{"formula": "tetragonal Zn₃SiP₂Se₂", "sg": "P-4m2", "case": "temperature: 300", "xc": "Boltzmann equation in r²SCAN+rVV10", "average lattice thermal conductivity at 300 K (r2SCAN+rVV10) [W/(m K)]": 15.5, "smallest eigenvalue of the κL tensor at 300 K (r2SCAN-BTE) [W/(m K)]": 11.22, "ratio of maximum to minimum directional lattice thermal conductivity at 300 K from the Boltzmann transport equation with the r2SCAN functional": 1.57, "mean relative phonon linewidth at 300 K (BTE, r2SCAN) [%]": 0.90, "coherence fraction κC/(κP + κC) at 300 K from r2SCAN BTE calculations [%]": 0.65}
{"formula": "rhombohedral BaTl₂Se₂", "sg": "R-3m", "case": "temperature: 300", "xc": "Boltzmann equation in r²SCAN+rVV10", "average lattice thermal conductivity at 300 K (r2SCAN+rVV10) [W/(m K)]": 1.04, "smallest eigenvalue of the κL tensor at 300 K (r2SCAN-BTE) [W/(m K)]": 0.90, "ratio of maximum to minimum directional lattice thermal conductivity at 300 K from the Boltzmann transport equation with the r2SCAN functional": 1.22, "mean relative phonon linewidth at 300 K (BTE, r2SCAN) [%]": 4.10, "coherence fraction κC/(κP + κC) at 300 K from r2SCAN BTE calculations [%]": 11.00}